Calculated properties

Compound	Space group	System	Functional	εs
Ca2Cl5Rb	Immm, no. 71	6 GPa	PBEsol	6.5